Calculated properties

According to r2SCAN, Ca2Pd3Sn2 in C2/m has an electric field gradient (EFG) V_zz at calcium nuclei of 1.08 ×10²¹ V/m², an EFG asymmetry parameter η at the Ca site of 0.49, an abs(C_Q) for Ca of 1.07 MHz, a highest NQR transition frequency for Ca of 0.223 MHz, an electric field gradient (EFG) V_zz at tin nuclei of -7.88 ×10²¹ V/m² and an EFG asymmetry parameter η at the Sn site of 0.70.

According to r2SCAN, FeNiRh2 in I4/mmm has an electric field gradient (EFG) V_zz at rhodium nuclei of 3.07 ×10²¹ V/m² and an EFG asymmetry parameter η at the Rh site of 0.40.

At the r2SCAN level, HfP2O7 in P21/c shows an electric field gradient (EFG) V_zz at hafnium nuclei of -3.11 ×10²¹ V/m², an EFG asymmetry parameter η at the Hf site of 0.77, an abs(C_Q) for Hf of 253 MHz and a highest NQR transition frequency for Hf of 50.8 MHz.

According to r2SCAN, Cs2La2Ti3O10 in Fmm2 has an electric field gradient (EFG) V_zz at cesium nuclei of 11.7 ×10²¹ V/m², an EFG asymmetry parameter η at the Cs site of 0.00, an abs(C_Q) for Cs of 0.969 MHz, a highest NQR transition frequency for Cs of 0.208 MHz, an electric field gradient (EFG) V_zz at lanthanum nuclei of 2.04 ×10²¹ V/m² and an EFG asymmetry parameter η at the La site of 0.26.

According to r2SCAN, BaMgIrZn2 in P4/mmm has an electric field gradient (EFG) V_zz at barium nuclei of -1.73 ×10²¹ V/m², an EFG asymmetry parameter η at the Ba site of 0.00, an abs(C_Q) for Ba of 9.86 MHz, a highest NQR transition frequency for Ba of 4.93 MHz, an electric field gradient (EFG) V_zz at magnesium nuclei of -4.63 ×10²¹ V/m² and an EFG asymmetry parameter η at the Mg site of 0.00.

According to r2SCAN, Ra2PdO3 in Immm has an electric field gradient (EFG) V_zz at radium nuclei of -19.7 ×10²¹ V/m² and an EFG asymmetry parameter η at the Ra site of 0.36.

According to r2SCAN, NaBaAgGeS4 in I-4 has an electric field gradient (EFG) V_zz at sodium nuclei of 1.63 ×10²¹ V/m², an EFG asymmetry parameter η at the Na site of 0.00, an abs(C_Q) for Na of 4.09 MHz, a highest NQR transition frequency for Na of 2.05 MHz, an electric field gradient (EFG) V_zz at silver nuclei of 12.4 ×10²¹ V/m² and an EFG asymmetry parameter η at the Ag site of 0.00.

According to r²SCAN+U, CaLaTiO4 in Aem2 has an electric field gradient (EFG) V_zz at calcium nuclei of 3.02 ×10²¹ V/m², an EFG asymmetry parameter η at the Ca site of 0.81, an abs(C_Q) for Ca of 2.98 MHz, a highest NQR transition frequency for Ca of 0.595 MHz, an electric field gradient (EFG) V_zz at lanthanum nuclei of -15.1 ×10²¹ V/m² and an EFG asymmetry parameter η at the La site of 0.64.

At the r2SCAN level, Cu4HfS4 in I-42m shows an electric field gradient (EFG) V_zz at hafnium nuclei of 3.17 ×10²¹ V/m², an EFG asymmetry parameter η at the Hf site of 0.00, an abs(C_Q) for Hf of 259 MHz, a highest NQR transition frequency for Hf of 55.4 MHz, an electric field gradient (EFG) V_zz at sulfur nuclei of -2.32 ×10²¹ V/m² and an EFG asymmetry parameter η at the S site of 0.04.

According to r2SCAN, monoclinic dilithium hexafluorozirconate in P2_1/c has an electric field gradient (EFG) V_zz at zirconium nuclei of -9.59 ×10²¹ V/m², an EFG asymmetry parameter η at the Zr site of 0.62, an abs(C_Q) for Zr of 40.8 MHz and a highest NQR transition frequency for Zr of 11.5 MHz.

According to r2SCAN, RbCdRhF6 in Imma has an electric field gradient (EFG) V_zz at rhodium nuclei of 7.05 ×10²¹ V/m² and an EFG asymmetry parameter η at the Rh site of 0.07.

According to r²SCAN+rVV10, Zn2InGaCl6 in C2/c has an electric field gradient (EFG) V_zz at zinc nuclei of -4.87 ×10²¹ V/m², an EFG asymmetry parameter η at the Zn site of 0.10, an abs(C_Q) for Zn of 14.4 MHz, a highest NQR transition frequency for Zn of 4.30 MHz, an electric field gradient (EFG) V_zz at indium nuclei of -0.43 ×10²¹ V/m² and an EFG asymmetry parameter η at the In site of 0.49.